[HSE06] SnSrF₄ in No. 129, (0 0 1) slab, terminated by Sn over 2 F, from the bulk band edges: surface ionization potential (IP) = 6.22 eV
[r²SCAN+rVV10] SnRbCsTeS₂ in No. 12, T = 300 K: 50% thermal conductivity accumulation frequency at 100 nm grain size = 25 1/cm, 90% thermal conductivity accumulation frequency at 100 nm grain size = 79 1/cm
[PBEsol] Ba3SrTa2O9 in P63/m, N substituting for O (5-fold site), 1 in 18: net μ_spin per cell = 1 μB, largest on-site spin moment = 0.625 μB
[RPA@r²SCAN] NiPtIr₂ in No. 123: formation energy from the elements = 0.09 eV atom⁻¹
[r²SCAN with HSE06 band edges] BeLiN in No. 14, N self-interstitial (Nᵢ): (3-/-) charge transition level above the VBM = 3.63 eV, (3-/-) charge transition level below the CBM = 0.27 eV
[PBEsol] Ag2GeSSe2 in Cmc21: electronic DOS in a window of about ±0.4 eV centered on the Fermi energy = 0.107 states/eV per atom
[r2SCAN] CrTaP in No. 189 (remark: metallic, and in good metals electrons carry most of the heat): B/G = 1.71, longitudinal acoustic velocity = 5.94 km/s, speed of sound (transverse waves) = 3.41 km/s, average sound velocity = 3.78 km/s, θ_D = 474 K, minimum phonon thermal conductivity = 1.3 W m-1 K-1
[HSE06] ZrSe2S in P21/m, (100) surface, ending in Se over S, from the bulk band edges: surface ionization potential (IP) = 5.73 eV
[r²SCAN+SOC] In₂Tl₃KBr₆ in No. 12: magnitude of the valence-band spin splitting = 0.00 meV, k-linear spin-splitting coefficient of the valence band = 0.00 eV Å, spin-orbit-induced spin splitting in the conduction band = 0.00 meV, conduction-band spin-splitting constant α = 0.00 eV Å
[PET-MAD-S 1.6 (machine-learned potential)] V₂SiMoC₄ in No. 156, -1.5% equibiaxial strain in (0001): mean atomic volume = 11.2 Å³/atom
[r2SCAN] Ga₃CoHo₈ in No. 186: ⟨V_Bader⟩(Ho) = 20.0 Å³, ⟨V_Bader⟩(Co) = 29.2 Å³, ⟨V_Bader⟩(Ga) = 34.0 Å³
[r2SCAN] GaIn₅S₆ in No. 11: m_e* along b = 0.28 m_e, electron effective mass along a direction 6° from [001] = 0.35 m_e, m_e* at 6° from the (100) plane normal = 0.67 m_e
[r²SCAN+rVV10] C₂₂H₂₂CoN₄O₆ in No. 2: shear modulus G = 6.1 GPa, tensile modulus = 16.3 GPa, lateral contraction ratio ν = 0.33, ρ = 1.53 g/cm^3, bulk modulus = 12.6 GPa, A_U = 6.2
[r2SCAN] In₃Ho₅ in No. 193: V_zz(In) = 15.6 ×10²¹ V/m², asymmetry parameter of the electric field gradient at In = 0.23, magnitude of the In quadrupole coupling constant = 290 MHz, highest In NQR frequency = 48.2 MHz
[r²SCAN+rVV10] Zr3Si in P42/n, (201) surface: electron work function = 3.55 eV
[r2SCAN] Sc₃LaN₄ in No. 123: electronic DOS in a window of about ±0.2 eV centered on the Fermi energy = 0.126 states/eV per atom
[r2SCAN] Ga₁₆Ir₁₄Co in No. 225, (1 1 1) slab, without spin polarization: γ_surf = 1.54 J/m^2
[r²SCAN+rVV10] C₄H₅ClN₂O₄ in No. 14, external pressure of 4.5 GPa: average electron effective mass = 2.52 m_e
[r²SCAN+rVV10] P63/mmc Ti2AlC(0001) on Pnma SrCaGe(001) (remark: this method failed a lab check: work of separation): work of separation per unit area = 1.94 J/m^2
[r²SCAN+rVV10] amorphous Ga₀.₅₇In₀.₄₃O₁.₅ (remark: a learned potential made the glass; this method failed its lab check; its conductivities tend to be low): κ_AF at 100 K = 0.462 W m-1 K-1, κ_AF at 150 K = 0.610 W m-1 K-1, κ_AF at 200 K = 0.709 W m-1 K-1, κ_AF at 250 K = 0.778 W m-1 K-1, κ_AF at 400 K = 0.885 W m-1 K-1, κ_AF at 500 K = 0.917 W m-1 K-1
[r2SCAN] Ti4CN3 in Pmmm (remark: without LO-TO splitting): maximum zone-center phonon frequency (no LO-TO splitting) = 656 1/cm
[r²SCAN+D3(BJ)-ATM] stannite ZnCu₂GeS₄ in No. 121: formation energy from the elements = -0.62 eV atom⁻¹
[HSE06] GaCu₂BS₄ in No. 82, (1 0 1) slab, terminated by S over B, S and Ga, from the bulk band edges: surface ionization potential (IP) = 6.25 eV
[r²SCAN+rVV10] TaCu₂AgSe₄ in No. 111: shear modulus G = 18.3 GPa, tensile modulus = 46.6 GPa, lateral contraction ratio ν = 0.27, ρ = 6.28 g/cm^3, bulk modulus = 34.2 GPa, A_U = 0.94
[r2SCAN] InHfTaC in No. 187, same cell size and shape as TaNbInC: 300 K lattice-scattering resistivity in the basal plane = 21.14 micro-ohm cm, phonon resistivity ρ_ph parallel to c at T = 300 K = 37.91 micro-ohm cm, electron-phonon mass enhancement parameter λ = 0.280, average distance an electron travels between collisions at 300 K = 9.504 nm
[r2SCAN] AgRu₂P₄O₁₄ in No. 2, (0 1 0) slab, terminated by half a plane of AgRu over O: local magnetic moment of the topmost Ru atoms = 0.55 μB
[HSE06+D3] C₆H₄Br₂S in No. 14: theoretical direct band gap = 3.648 eV
[r2SCAN] KNbO3 in Amm2, -0.8% biaxial strain in the (010) plane: ε(0) = 71.1; vs lab value: unstrained KNbO3 (perovskite, Amm2): static permittivity = 700 (298 K)
[r²SCAN+rVV10 with HSE06 band edges] CuP₁₀ in No. 2, vacancy on the P sublattice (VP), 2i site, fractional coordinates 0.17, 0.13, 0.01, growth regime where this defect forms most readily: formation energy at the VBM for charge state 0 = 2.12 eV, formation energy at the VBM for charge state -1 = 2.55 eV
[r²SCAN+rVV10] SrCaNi in P21/m: V_zz(Sr) = -4.35 ×10²¹ V/m², asymmetry parameter of the electric field gradient at Sr = 0.25, magnitude of the Sr quadrupole coupling constant = 32.1 MHz, highest Sr NQR frequency = 5.32 MHz, V_zz(Ca) = 2.38 ×10²¹ V/m², asymmetry parameter of the electric field gradient at Ca = 0.89
[r2SCAN] cation-ordered orthorhombic TiZnN₂: wavenumber of the most intense Raman band = 619 1/cm, Raman peak area percent (strongest line) = 29, Raman efficiency of the strongest peak = 810 ×10⁻⁹ per cm per sr, spectrally integrated Raman efficiency (all bands) = 2700 ×10⁻⁹ per cm per sr, directionally averaged high-frequency permittivity = 7.25
[r2SCAN] CrGaLa₃S₇ in No. 173: average electron effective mass = 5.50 m_e